1. Sr2GdUO6 (Fm-3m): HSE calculated Eg^dir 3.31 eV
2. Si/Si0.84375Ge0.15625 on Ge(001): HSE06 + SOC conduction band lineup (Si0.84375Ge0.15625 measured from Si) 0.124 eV, valence band lineup (Si measured from Si0.84375Ge0.15625) -0.082 eV, calculated energy gap of Si 0.469 eV, calculated energy gap of Si0.84375Ge0.15625 0.510 eV
3. Hf2Mn6B (Fm-3m): PBEsol+DMFT largest long-lived d-shell local moment in the paramagnetic state 1.985 μ_B, largest instantaneous d-shell magnetic moment 2.698 μ_B, quasiparticle mass enhancement 3.797
4. MgNi5As2 (Immm): r²SCAN interband part of Im ε(ω) at a photon energy of 0.5 eV 75, interband part of Im ε(ω) at a photon energy of 0.75 eV 52, interband part of Im ε(ω) at a photon energy of 1 eV 40, interband part of Im ε(ω) at a photon energy of 1.25 eV 30, interband part of Im ε(ω) at a photon energy of 1.5 eV 26, interband part of Im ε(ω) at a photon energy of 2 eV 18
5. TiPdPtZn (F-43m): r²SCAN CIELAB lightness L* 71, CIELAB red-green coordinate a* 5, b* value 0.00, C* (CIELAB color) 5
6. Li2Ca4Si4O13 (P-1): r²SCAN effective hole mass parallel to a 16 m₀
7. K3MnPu2Se6 (C2/m): r2SCAN+rVV10 Fermi-level density of states g(EF) in the presence of SOC 0.42 per eV per atom
8. Ca2Ag3Al (P6_3/mmc): r²SCAN Bader volume averaged over Ca sites 14.9 Å^3, Bader volume averaged over Ag sites 26.3 Å^3, Bader volume averaged over Al sites 20.3 Å^3
9. rock-salt mercuric telluride: r2SCAN+rVV10 electronic density of states at the Fermi level N(EF) 0.60 per eV per atom
10. Sc2Rh5B2Sb (P4/mbm): r²SCAN shear modulus G 98.4 GPa, tensile modulus 255 GPa, Poisson coefficient 0.29, D_calc 8.96 g/cc, bulk modulus B 205 GPa, universal anisotropy index A^U 0.05
11. C22H24La2O16 (P-1): r2SCAN+rVV10 single-crystal elastic constant C45 1.1 GPa, single-crystal elastic constant C46 0.3 GPa, single-crystal elastic constant C56 -1.1 GPa
12. MnPtBr6 (R-3): r2SCAN+rVV10 formation energy -0.8 eV atom⁻¹